Calculated properties

According to PBEsol+DMFT, VNi2 (space group I4/mmm) has an electronic specific-heat coefficient γ of 7.236 mJ/(mol K²).
At the PBEsol+DMFT level, RuPt5 (space group P4/mmm) shows an electronic specific-heat coefficient γ of 23.904 mJ/(mol K²).
At the PBEsol+DMFT level, LaNi2 (space group Fd-3m) (cell parameters taken from LaRh2) shows an electronic specific-heat coefficient γ of 4.086 mJ/(mol K²). As measured, unstrained LaNi2 (phase not stated) has a Sommerfeld coefficient of 12.519 mJ/(mol K²) (low-temperature heat capacity).
At the PBEsol+DMFT level, Zr2Co2Ag (space group Immm) ((001) biaxial strain, ε = +0.75%) shows an electronic specific-heat coefficient γ of 13.885 mJ/(mol K²).
At the PBEsol+DMFT level, Nb2WSi6 (space group C222) (cell parameters taken from V2WSi6) shows an electronic specific-heat coefficient γ of 7.398 mJ/(mol K²).
At the PBEsol+DMFT level, Rh4Ni3 (space group Cm) shows an electronic specific-heat coefficient γ of 54.082 mJ/(mol K²).
At the PBEsol+DMFT level, HfVO4 (space group I41md) shows an electronic specific-heat coefficient γ of 62.82 mJ/(mol K²).
According to PBEsol+DMFT, a (110) slab of Ir4Co5 (thickness ≈ 11 Å, indexed as {100} in the underlying cubic cell, Ru substituted for the outermost Co) has an electronic specific-heat coefficient γ of 52.038 mJ/(mol K²).
At the PBEsol+DMFT level, Ta3NbTi2C6 (space group P3m1) shows an electronic specific-heat coefficient γ of 9.07 mJ/(mol K²).
At the PBEsol+DMFT level, TaNbPt4 (space group Cmmm) shows an electronic specific-heat coefficient γ of 6.654 mJ/(mol K²).
According to PBEsol+DMFT, Nb6TeSe (space group Pm-3) has an electronic specific-heat coefficient γ of 12.944 mJ/(mol K²).
According to PBEsol+DMFT, BaVO3 (space group Pm-3m) has an electronic specific-heat coefficient γ of 8.855 mJ/(mol K²).
At the PBEsol+DMFT level, NiCu5 (space group P2/m) shows an electronic specific-heat coefficient γ of 7.692 mJ/(mol K²).
At the PBEsol+DMFT level, HfZrTiTe6 (space group P3m1) shows an electronic specific-heat coefficient γ of 6.156 mJ/(mol K²).
According to PBEsol+DMFT, a (10-10)-oriented Ni2Zn2Ge surface (space group P-3m1) (13.6 Å thick film) has an electronic specific-heat coefficient γ of 5.585 mJ/(mol K²).
At the PBEsol+DMFT level, CuAl2-type Fe2B (at p = 16 GPa) shows an electronic specific-heat coefficient γ of 35.64 mJ/(mol K²). In the lab, Fe2B (I4/mcm) at ambient pressure shows a Sommerfeld coefficient of 10.641 mJ/(mol K²).
According to PBEsol+DMFT, WV2S6 (space group C2/m) has an electronic specific-heat coefficient γ of 12.006 mJ/(mol K²).
At the PBEsol+DMFT level, Ni4IrCu2 (space group C2/m) shows an electronic specific-heat coefficient γ of 32.977 mJ/(mol K²).
According to PBEsol+DMFT, a (001)-oriented FeCo2Al8 surface (space group Immm) (10.6 Å thick film) (remark: not the ground state) has an electronic specific-heat coefficient γ of 13.86 mJ/(mol K²).
According to PBEsol+DMFT, CuCoSnSe4 (space group Imma) (cell parameters taken from CuCoSnS4) has an electronic specific-heat coefficient γ of 2.093 mJ/(mol K²).
According to PBEsol+DMFT, Ti3Pd5 (space group P4/mmm) has an electronic specific-heat coefficient γ of 13.448 mJ/(mol K²).
At the PBEsol+DMFT level, NbWSe3Te (space group P3m1) shows an electronic specific-heat coefficient γ of 13.182 mJ/(mol K²).
According to PBEsol+DMFT, TiGe (space group P21/m) has an electronic specific-heat coefficient γ of 2.654 mJ/(mol K²).
At the PBEsol+DMFT level, NbWS4 (space group R3m) shows an electronic specific-heat coefficient γ of 6.648 mJ/(mol K²).